amorphous Si51N38H11 at 2.671 g/cm³ by r²SCAN with HSE06's shift (remark: a learned potential made the glass; this method failed a lab check: refractive index) -> refractive index at 633 nm 2.648
a-Si₆₂N₂₀C₁₈ (2.272 g/cc) by r²SCAN with HSE06's shift (remark: a learned potential made the glass; this method failed a lab check: refractive index) -> refractive index at 633 nm 3.023
a-In₂O₃–Ga₂O₃–SnO₂–GeO₂ (47.2 mol% In₂O₃, 15.4 mol% Ga₂O₃, 26 mol% SnO₂, 11.4 mol% GeO₂) by r²SCAN with HSE06's shift (remark: a learned potential made the glass) -> refractive index at 633 nm 2.053
a-H₁₆N₁₇Si₆₇ (2.361 g/cc) by r²SCAN with HSE06's shift (remark: a learned potential made the glass; this method failed a lab check: refractive index) -> refractive index at 633 nm 3.642
a-ZnO-In₂O₃-SnO₂ (molar ratio 63.7:25:11.2) by r²SCAN with HSE06's shift (remark: a learned potential made the glass) -> refractive index at 633 nm 2.124
amorphous Sn57Ga34In9 oxide by r²SCAN with HSE06's shift (remark: a learned potential made the glass) -> refractive index at 633 nm 2.024
a-ZnO–WO₃–Al₂O₃ (76.2 mol% ZnO, 18 mol% WO₃, 5.8 mol% Al₂O₃) by r²SCAN with HSE06's shift (remark: a learned potential made the glass) -> refractive index at 633 nm 2.006
a-B₆₀C₄₀ (1.971 g/cc) by r²SCAN with HSE06's shift (remark: a learned potential made the glass; this method failed a lab check: refractive index) -> refractive index at 633 nm 2.885
amorphous Zn70Ga16Sn14 oxide by r²SCAN with HSE06's shift (remark: a learned potential made the glass) -> refractive index at 633 nm 2.030
a-Ga₂O₃–ZnO–SnO₂–In₂O₃ (20.1 mol% Ga₂O₃, 39 mol% ZnO, 31.2 mol% SnO₂, 9.7 mol% In₂O₃) by r²SCAN with HSE06's shift (remark: a learned potential made the glass) -> refractive index at 633 nm 2.003
a-Si₆₄N₃₆ (2.738 g/cc) by r²SCAN with HSE06's shift (remark: a learned potential made the glass; this method failed a lab check: refractive index) -> refractive index at 633 nm 3.057